Computed values

Tl2GaF5 in Cmcm by r2SCAN → effective mass of holes in the c direction 0.88 m_0, hole effective mass along b 2.0 m_0, hole mass along the a-axis 2.7 m_0
Ta2NbWSi8 in P2/m by SCAN → mean density of states in a window of roughly ±0.4 eV centred on E_F 0.253 states/eV per atom
Zr2Nb in P4/nmm, (001) surface, 11.3 Å film by PBEsol → workfunction 3.39 eV
SmHgW2O8 in P-1, triclinic by the Bethe-Salpeter equation (on r²SCAN's bands) → S_1 exciton binding energy (BSE) 0.635 eV, E(first bright exciton) − E(S_1) 0.000 meV, energy difference ΔE between the first non-dark singlet state and the lowest singlet state 0.000 meV, total oscillator strength density of the lowest-lying bright exciton 1.25 per nm³, lowest bright exciton oscillator strength for optimally polarised light 3.8 per nm³, singlet–triplet exchange splitting of the lowest exciton 460.1 meV
Th4TiN5 (112) surface in Immm, orthorhombic by r2SCAN → surface formation energy 1.52 J/m^2
FrPuSbO6 in C2/m, monoclinic by r2SCAN → m*_DOS (electrons) 0.91 m_0, effective density of states for electrons at T = 300 K 2.2e+19 cm^-3, gap to the next-higher conduction band in the same spin channel 0.19 eV, separation between the spin-up and spin-down conduction band minima 0.72 eV, hole effective mass m_p* 8.8 m_0, valence-band density-of-states effective mass 3.9 m_0
CrUSe3 in Pnma, orthorhombic by r2SCAN → root mean square displacement (RMSD) of Cr along the crystallographic a axis at 298 K 0.097 Å, rms vibrational amplitude of Cr in the b direction at 298 K 0.089 Å, 298 K rms displacement ⟨u_c²⟩^(1/2) of chromium atoms 0.095 Å, root mean square displacement (RMSD) of U along the crystallographic a axis at 298 K 0.081 Å, rms vibrational amplitude of U in the b direction at 298 K 0.109 Å, 298 K rms displacement ⟨u_c²⟩^(1/2) of uranium atoms 0.101 Å
AgAu5Zn8 in I-4, tetragonal by r2SCAN → width of the energy range where the principal components of Re ε differ in sign 0.00 eV, absorptive part ε_2 of the interband dielectric function averaged from 800 to 2500 nm 70
ramsdellite manganese dioxide by r²SCAN+U → rms vibrational amplitude of manganese along a single axis at T = 0 K 0.034 Å, rms vibrational amplitude of oxygen along a single axis at T = 0 K 0.050 Å
CuSbAs2 in I-42d, tetragonal by r2SCAN → cell volume per atom 24.2 Å3/atom
HoMg (100) [Pm-3m] covered by Ir (100) [Fm-3m], fit 3 by r²SCAN+rVV10 → ideal work of separation (W_sep) 5.26 J/m^2, minimum interfacial distance 2.84 Å, contact potential 2.72 eV
Zr4Nb4Ni in Cmcm, orthorhombic by r2SCAN → ρ 7.64 g/cm³, energy above the convex hull of competing phases 81 meV/atom, crystal binding energy relative to isolated atoms 5.92 eV atom⁻¹, DOS(E_F) 1.18 per eV per atom
Cs2NaNbBr6 in Fm-3m, cubic by r²SCAN+rVV10 → energy above hull (E_hull) 26 meV/atom, crystal binding energy relative to isolated atoms 3.47 eV atom⁻¹, ρ 4.33 g/cm³
LiCa2C3H in P4/mbm, tetragonal by r²SCAN shifted to the HSE06 gap → calculated absorption edge offset above E_g 0.38 eV, optical absorption edge at 10 μm⁻¹ (direct transitions only) 2.74 eV, α_dir(589 nm) 0.00 per μm, η_max of an ideal 0.5 μm thick solar cell (direct transitions only) 11.9 %
Ba3As2 in P-3m1 by r²SCAN+rVV10 → Ba–As nearest-neighbor distance 3.27 Å
Sr2ScSbO6 in P21/c, monoclinic by r2SCAN → vibrational free energy F_vib at T = 50 K 60 meV/atom, vibrational free energy F_vib at T = 100 K 59 meV/atom, vibrational free energy F_vib at T = 200 K 48 meV/atom, vibrational free energy F_vib at T = 298 K 30 meV/atom, vibrational free energy F_vib at T = 600 K -63 meV/atom, vibrational free energy F_vib at T = 1000 K -243 meV/atom